{"compound": "iron antimonate (FeSbO4)", "space_group": "I4_1md, No. 109", "system": "(001) in-plane biaxial strain of -2.4%", "method": "r2SCAN+rVV10", "remark": "doubtful: the result may have an error that comes from the set-up or the analysis", "largest spin moment on one atom [μB]": 3.976}
{"compound": "K2CrH5", "space_group": "P4/mmm", "method": "WC", "largest spin moment on one atom [μB]": 2.686}
{"compound": "ScMnO3", "space_group": "P21/c", "method": "HSE06", "remark": "not the ground state", "largest spin moment on one atom [μB]": 3.779, "measured": "ScMnO3 (hexagonal YMnO3 type, P63cm): ordered moment 4 μB (for Mn, approximate, neutron diffraction)"}
{"compound": "Cu2MnSiSe2Te2", "space_group": "Fmm2, No. 42", "method": "revTPSS", "largest spin moment on one atom [μB]": 4.239}
{"compound": "CrOBrCl3", "space_group": "P1", "system": "on the lattice of MoOBrCl3", "method": "HSE06", "largest spin moment on one atom [μB]": 1.408}
{"compound": "Ru4Co7Ni", "space_group": "P3m1, No. 156", "system": "platinum at the ruthenium position (Pt_{Ru}) (site 4 of 4), dopant: Pt, 25%", "method": "PBEsol", "remark": "doubtful", "largest spin moment on one atom [μB]": 1.773}
{"compound": "Cr3Al", "space_group": "Fm-3m, No. 225", "method": "HSE06", "remark": "doubtful", "largest spin moment on one atom [μB]": 3.315}
{"compound": "Gd2CN2O2", "space_group": "P-3m1, No. 164", "system": "(0001) in-plane biaxial strain of -0.8%", "method": "PBEsol", "largest spin moment on one atom [μB]": 6.779, "energy relative to the unstrained cell [meV/atom]": 1.317, "mean in-plane stress, positive in tension [GPa]": -1.692}
{"compound": "weberite Na2NiCrF7", "system": "(001) in-plane biaxial strain of -1.5%", "method": "r2SCAN", "largest spin moment on one atom [μB]": 2.879, "energy relative to the unstrained cell [meV/atom]": 3.045, "mean in-plane stress, positive in tension [GPa]": -2.272}
{"compound": "A-type plutonium sesquioxide", "system": "ε_[11-20] = +3.6%, uniaxial", "method": "PBEsol+U", "largest spin moment on one atom [μB]": 5.089, "measured": "unstrained Pu2O3 (β, hexagonal La2O3 type, P-3m1): ordered moment 0.85 μB (for Pu)"}
{"compound": "Li3CoO4", "space_group": "Cmmm, No. 65", "method": "HISS", "remark": "not the ground state", "largest spin moment on one atom [μB]": 1.552}
{"compound": "NiCo2HfO6", "space_group": "R3, No. 146", "system": "(0001) in-plane biaxial strain of +1.6%", "method": "PBEsol+U", "remark": "doubtful: the run may have ended in a false, metastable or unconverged electronic or spin state", "largest spin moment on one atom [μB]": 2.879}
{"compound": "monoclinic La2MnNiO6", "system": "(010) surface, slab thickness = 8.1 Å", "method": "HSE06", "largest spin moment on one atom [μB]": 2.802}
{"compound": "BaSrCrTaO6", "space_group": "F-43m, No. 216", "method": "mTASK", "remark": "not the ground state", "largest spin moment on one atom [μB]": 3.034}
{"compound": "Ba2AgSi", "system": "(11-20) film, about 9 Å thick (on the ordered crystal's own axes), with Cu for the outermost Ag", "method": "r2SCAN", "largest spin moment on one atom [μB]": 0.043}
{"compound": "Li2MnSiSe4", "space_group": "I-42m, No. 121", "system": "(001) in-plane biaxial strain of +2.25%, no out-of-plane cell relaxation", "method": "AM05", "largest spin moment on one atom [μB]": 4.277}
{"compound": "AcCuSeO6", "space_group": "P312", "system": "on the lattice of AcCuTeO6", "method": "PBEsol", "remark": "doubtful: two programs disagree under PBEsol", "largest spin moment on one atom [μB]": 0.874}
{"compound": "MnGeO2", "space_group": "Cmc2_1, No. 36", "system": "(010) in-plane biaxial strain of -1%", "method": "rev-vdW-DF2", "largest spin moment on one atom [μB]": 4.100, "energy relative to the unstrained cell [meV/atom]": 1.182, "mean in-plane stress, positive in tension [GPa]": -1.211}
{"compound": "MgMn2SeTe2", "space_group": "Immm, No. 71", "method": "HSE06", "remark": "not the ground state", "largest spin moment on one atom [μB]": 4.599}
{"compound": "Cs2K2OsO4", "space_group": "C2/m, No. 12", "system": "(010) surface, slab thickness = 12.8 Å", "method": "HSE06", "largest spin moment on one atom [μB]": 0.977}
{"compound": "BaSr2NiSi2O8", "space_group": "P-3m1, No. 164", "method": "HSE06", "largest spin moment on one atom [μB]": 1.789}
{"compound": "CoBiO3", "space_group": "Pm-3m, No. 221", "method": "SCAN+rVV10", "largest spin moment on one atom [μB]": 0.000, "measured": "CoBiO3 (tetragonal perovskite, P4mm): ordered moment 3.24 μB (for Co, 5 K, neutron powder diffraction)"}
{"compound": "CrGa2Se4", "space_group": "P-3m1, No. 164", "system": "using the CrGa2S4 cell parameters", "method": "HSE06", "largest spin moment on one atom [μB]": 3.617}
{"compound": "Mg3NiO4", "space_group": "Cmmm, No. 65", "method": "OFR2", "largest spin moment on one atom [μB]": 1.575}
{"compound": "Sr4IrO6", "space_group": "R-3c, No. 167", "method": "r2SCAN+D3(BJ)-ATM", "largest spin moment on one atom [μB]": 0.517}
{"compound": "SrOsF6", "space_group": "R-3m, No. 166", "method": "r2SCANh", "largest spin moment on one atom [μB]": 1.223}
{"compound": "Ba3CoN2O", "space_group": "P4/mmm, No. 123", "method": "HSE06", "largest spin moment on one atom [μB]": 2.308}
{"compound": "plutonium trifluoride (PuF3)", "space_group": "P6_3/mmc, No. 194", "system": "uniaxially strained by +2.4% along [11-20], zero transverse strain", "method": "r2SCAN", "largest spin moment on one atom [μB]": 4.993}
{"compound": "ZnMoF6", "space_group": "C2/m, No. 12", "system": "sheet, 2-layer slab", "method": "HSE03", "largest spin moment on one atom [μB]": 1.747}
{"compound": "Tl2MnSnTe4", "space_group": "I-42m, No. 121", "system": "(100) surface, slab thickness = 8.4 Å", "method": "r2SCAN", "remark": "not the ground state", "largest spin moment on one atom [μB]": 4.525}
{"compound": "MoTlF6", "space_group": "R-3, No. 148", "method": "PBEsol+SOC", "largest spin moment on one atom [μB]": 0.813, "largest orbital moment on one atom, in size [μB]": 0.301}
{"compound": "Eu2FeH6", "space_group": "Fm-3m, No. 225", "system": "(001) in-plane biaxial strain of +1%", "method": "HSE06", "largest spin moment on one atom [μB]": 6.883, "energy relative to the unstrained cell [meV/atom]": 0.938, "mean in-plane stress, positive in tension [GPa]": 1.381}